Calculated properties

Q: What does r2SCAN give for scandium germanide (Sc2Ge) [Pnma]?
A: The permittivity at 633 nm (ε1) is 4.4 and the permittivity at 633 nm (ε2) is 19.

Task: estimate the r2SCAN result for a (0 1 0)-oriented La6BO6N3 surface [Cmcm] (2 O termination above LaN, from the bulk band edges).
Answer: surface ionization energy 4.3 eV

Task: estimate the PBEsol result for barium lanthanum tin oxide (BaLaSn2O6) [Fm-3m].
Answer: bulk modulus 133 GPa

Q: What does r²SCAN with HSE06 band edges give for Ti vacancy in Tb2Ti2O5S2 [I4/mmm] (in the growth that favours it most)?
A: The formation energy with Fermi level at valence band top (charge +2) is 5.47 eV, the formation energy with Fermi level at valence band top (charge -3) is 7.55 eV and the formation energy with Fermi level at valence band top (charge -4) is 8.01 eV.

Q: What does MACE-MPA-0 (machine-learned potential) give for HfTiMoNi [F-43m]?
A: The lowest optical phonon at the zone centre (negative if imaginary) is 119.2 cm⁻¹.

Q: What does r2SCAN give for In substituting for Mg in CsMg4Bi3 [P4/mmm] (1 in 16) (remark: doubtful: the k-mesh, or the interpolation on it, may be too coarse)?
A: The substitution energy is 1.0 eV.

Q: What does r²SCAN+rVV10 with HSE06 band edges give for a H vacancy in C8H8O2 [P2_1/c] (reduced coordinates (0.39, 0.67, 0.68), position 4e)?
A: The zero phonon line (hole capture at charge -1) is 1.90 eV, the relaxation energy (hole capture at charge -1) is 0.62 eV, the mean phonon energy (hole capture at charge -1) is 59 meV, the classical barrier to nonradiative capture (hole capture at charge -1) is 0.66 eV, the emission peak if radiative (hole capture at charge -1) is 1.28 eV and the emission width at 300 K (hole capture at charge -1) is 0.50 eV.

Q: What does r2SCAN give for Sc4MgRuGa2 [R-3m]?
A: The absorption of a small sphere in water (400 to 700 nm) is 14 μm²/μm³ and the absorption of a small sphere in water (700 to 1350 nm) is 5.5 μm²/μm³.

Q: What does r²SCAN with spin–orbit coupling give for Ti2MnPtC [P4/mmm]?
A: The orbital moments (spins along c, Pt) is 0.033 μB and the orbital moments (spins along a, Pt) is 0.027 μB.

Q: What does PBEsol+U, on the structure from r²SCAN give for barium nickel oxide (Ba3NiO4) [R-3c]?
A: The electronic permittivity is 4.49.

Task: estimate the PBEsol result for barium chromium niobium oxide (Ba2CrNbO6) [Fm-3m] (remark: not the ground state).
Answer: shear modulus (Hill average) 107.2 GPa, Young's modulus (Hill average) 266.8 GPa, elastic constant C11 316.7 GPa, elastic constant C12 102.5 GPa, elastic constant C44 107.3 GPa and largest spin moment on one atom 2.389 μB

Q: What does r2SCAN give for Be6C2O3 [R-3c]?
A: The net magnetic moment is 0.0 μB per atom.